DFT results

At the revTPSS level, SrPbZrRuO6 (space group I-4, #82) (remark: another spin order may be lower) shows a magnetic moment of 2.0 μB/formula unit. At the r2SCAN level, BaCd2CoO5 (space group I4/mcm, #140) shows a magnetic moment of 0.00 μB/formula unit. At the LDA level, PdCo3Ni3AgIn4 (space group Pm) (remark: another spin order may be lower) shows a magnetic moment of 3.74 μB/formula unit. At the LDA level, ZrNi4Ge2 (space group P4_2/mnm, #136) shows a magnetic moment of 0.00 μB/formula unit. At the r2SCAN level, CaNiSn3 (space group Cmmm, #65) shows a magnetic moment of 0.00 μB/formula unit. At the LDA level, rock salt thorium mononitride (space group Fm-3m, #225) shows a magnetic moment of 0.00 μB/formula unit. According to r2SCAN, Co2AuS4 (space group Fd-3m) has a magnetic moment of 0.00 μB/formula unit. According to r²SCAN+D4, Li4(OH)2Se (space group C2/m, #12) has a magnetic moment of 0.00 μB/formula unit. According to r2SCAN, rubidium tetrachloroferrate(III) (space group P4/mmm, #123) has a magnetic moment of 0.00 μB/formula unit. At the r²SCAN+rVV10 level, RbZnAs (space group P-6m2, #187) shows a magnetic moment of 0.00 μB/formula unit. According to r²SCAN+rVV10, Ag2HgSiSe4 (space group I-4, #82) has a magnetic moment of 0.00 μB/formula unit. According to PBEsol, Co2PdNi (space group Cmmm, #65) (remark: another spin order may be lower) has a magnetic moment of 4.52 μB/formula unit. At the vdW-DF-C09 level, TaFeIrNi (space group Pmmm) shows a magnetic moment of 1.61 μB/formula unit. According to PBEsol, Ruddlesden-Popper Sr3Mn2O7 (remark: other calculations of this phase find no net moment) has a magnetic moment of 6.0 μB/formula unit. According to r2SCAN, FeNi2 (space group I41/amd) has a magnetic moment of 4.45 μB/formula unit. According to r2SCAN, Zr3TaRu4B8 (space group Pm, #6) has a magnetic moment of 0.00 μB/formula unit. At the r2SCAN level, W3Fe4Ga (space group Pmmm, #47) (remark: another spin order may be lower) shows a magnetic moment of 8.01 μB/formula unit. According to PBEsol, CoPt3Cu2 (space group Pmm2) (remark: another spin order may be lower) has a magnetic moment of 2.34 μB/formula unit. According to PBE, VAlO3 (space group R-3, #148) (remark: other calculations of this phase find no net moment) has a magnetic moment of 2.0 μB/formula unit. According to r²SCAN+rVV10, BaZnBiF (space group P4/nmm, #129) has a magnetic moment of 0.00 μB/formula unit. According to HSE06, orthorhombic perovskite neodymium gallate (remark: 4f moments left out) has a magnetic moment of 0.00 μB/formula unit. At the r²SCAN0 level, cesium beryllium phosphate (space group Pnma, #62) shows a magnetic moment of 0.00 μB/formula unit. According to r²SCAN+rVV10, AgCuSc2O4 (space group R-3m, #166) has a magnetic moment of 0.00 μB/formula unit. According to LDA, L12 TiCo3 (remark: doubtful) has a magnetic moment of 2.71 μB/formula unit.